InAu$_2$Nd (Fm$\bar{3}$m) was studied in DFT-r2SCAN, where its wavelength (dip in reflectance) equals 390 nm and its reflectance (dip in reflectance) equals 40 %.

HfRh4Zn2Ge (P4/mmm) was studied in DFT-r2SCAN, where its wavelength (dip in reflectance) equals 650 nm and its reflectance (dip in reflectance) equals 47 %.

Within r2SCAN+rVV10, HfBaSe$_3$ (C222$_1$) is found to have a wavelength (dip in reflectance) of 750 nm and a reflectance (dip in reflectance) of 20 %.

Within DFT-r2SCAN, PtCa$_3$Ge$_3$ (C2/m) is found to have a wavelength (dip in reflectance) of 690 nm and a reflectance (dip in reflectance) of 36 %.

Within DFT-r2SCAN, InCu (Cmcm) is found to have a wavelength (dip in reflectance) of 620 nm and a reflectance (dip in reflectance) of 69 %.

Al$_3$Pd$_4$Mg (P4/mmm) was studied in DFT-r2SCAN, where its wavelength (dip in reflectance) equals 450 nm and its reflectance (dip in reflectance) equals 20 %.

CuGe$_2$Se$_4$ (P$\bar{4}$2m) was studied in r2SCAN+rVV10, where its wavelength (dip in reflectance) equals 700 nm and its reflectance (dip in reflectance) equals 25 %.

Within r2SCAN+rVV10, CaZrBi (P4/nmm) is found to have a wavelength (dip in reflectance) of 600 nm and a reflectance (dip in reflectance) of 31 %.

Within DFT-r2SCAN, In$_4$Ni$_2$MgCa (Amm2) is found to have a wavelength (dip in reflectance) of 640 nm and a reflectance (dip in reflectance) of 52 %.

Mg$_3$Sr$_2$Ba$_2$ (R$\bar{3}$m) was studied in DFT-r2SCAN, where its wavelength (dip in reflectance) equals 420 nm and its reflectance (dip in reflectance) equals 45 %.

Sc$_3$N$_2$ (R$\bar{3}$m) was studied in DFT-r2SCAN, where its wavelength (dip in reflectance) equals 450 nm and its reflectance (dip in reflectance) equals 20 %.

Within r2SCAN+rVV10, GaLaSb$_2$ (C222$_1$) is found to have a wavelength (dip in reflectance) of 650 nm and a reflectance (dip in reflectance) of 47 %.

Within r2SCAN+rVV10, CdBa$_2$ (I4/mmm) is found to have a wavelength (dip in reflectance) of 480 nm and a reflectance (dip in reflectance) of 41 %.

Within r2SCAN+rVV10, La$_4$GeSbSe$_2$ (P2/m) is found to have a wavelength (dip in reflectance) of 610 nm and a reflectance (dip in reflectance) of 29 %.

Within DFT-r2SCAN, CsTe2O6 (Fd-3m) is found to have a wavelength (dip in reflectance) of 530 nm and a reflectance (dip in reflectance) of 1 %.

CuSi$_3$P$_4$ (Fmm2) was studied in DFT-r2SCAN, where its wavelength (dip in reflectance) equals 690 nm and its reflectance (dip in reflectance) equals 26 %.

BaAgInSn2 (I4mm) was studied in DFT-r2SCAN, where its wavelength (dip in reflectance) equals 480 nm and its reflectance (dip in reflectance) equals 52 %.

PdSc (Pnma) was studied in DFT-r2SCAN, where its wavelength (dip in reflectance) equals 400 nm and its reflectance (dip in reflectance) equals 36 %.

Within DFT-r2SCAN, PdCu$_2$SiS$_4$ (I$\bar{4}$2m) is found to have a wavelength (dip in reflectance) of 610 nm and a reflectance (dip in reflectance) of 5 %.

PdY$_8$Ge$_3$Te$_4$ (R$\bar{3}$m) was studied in r2SCAN+rVV10, where its wavelength (dip in reflectance) equals 500 nm and its reflectance (dip in reflectance) equals 32 %.

Mg6Zn5In (P2/m) was studied in DFT-r2SCAN, where its wavelength (dip in reflectance) equals 540 nm and its reflectance (dip in reflectance) equals 74 %.

Within DFT-r2SCAN, Pt2HfAl (P63/mmc) is found to have a wavelength (dip in reflectance) of 520 nm and a reflectance (dip in reflectance) of 33 %.

Within DFT-r2SCAN, Fe$_4$VNb (F$\bar{4}$3m) is found to have a wavelength (dip in reflectance) of 390 nm and a reflectance (dip in reflectance) of 51 %.

Within DFT-r2SCAN, Sn$_6$PdSr$_2$ (P$\bar{3}$m1) is found to have a wavelength (dip in reflectance) of 670 nm and a reflectance (dip in reflectance) of 60 %.